Formula; Space group; Method; Remark; Result
ordered GeS₁.₅Se₀.₅; Cm; PET-OMAD-S+D3(BJ) (machine-learned potential); doubtful: it relaxed to a cell whose proportions differ from the given one's by over 8%; cell volume V (12 atoms) 288.3 Å³
InB3N3As; Pmm2; r²SCAN+D3(BJ); -; "cell volume V 102.9 Å³; number of atoms in the cell 8"
MnAgAu₄Al₂; R3̄m; DFT (r2SCAN); -; cell volume (hexagonal axes, Z = 3) 394.1 Å³
WNbS2Se2; P3m1; GFN1-xTB (tight binding); -; cell volume V (Z = 1) 105.5 Å³
MgPd6Ga; P4/mmm; DFT (PBEsol); -; volume of the unit cell (Z = 1) 117.0 Å³
TaGaF₃; Pm3̄m; DFT (r2SCAN); -; "unit-cell volume 74.76 Å³; number of formula units Z 1"
Cu₂GaBSe₄; I4̄; PBE+D3(BJ); -; conventional cell volume (16 atoms) 310.5 Å³
indium orthoniobate; C2/m; hybrid DFT (HSE06); -; "unit cell volume 340.0 Å³; number of formula units Z 4"
In2AsP; I-42d; DFT (r2SCAN); -; "unit cell volume 433.1 Å³; number of atoms in the cell 16"
Cr₄OF₁₁; P1; r²SCAN+U; -; unit-cell volume (16 atoms) 183.0 Å³
beta-molybdenum digermanide; -; DFT (LDA); -; "unit cell volume (6 atoms) 88.23 Å³; volume per atom 14.71 Å³"
BaCd₃Sn₂O₈; Pm; vdW-DF3-opt2; -; "unit cell volume (14 atoms) 193.0 Å³; volume per atom 13.79 Å³"
Cd₄ScAlO₇; P6₃/mmc; DFT (r2SCAN); -; volume of the unit cell (Z = 2) 361.9 Å³
FePt₅; C2/m; PET-OMat-S (machine-learned potential); -; cell volume (12 atoms) 181.8 Å³
Na₄Pd₂O; C2/c; DFT (PBEsol); -; "volume of the unit cell (Z = 8) 892.6 Å³; volume per atom 15.94 Å³"
AlSiP; P3m1; DFT (r2SCAN); -; "conventional cell volume 123.2 Å³; number of formula units Z 2"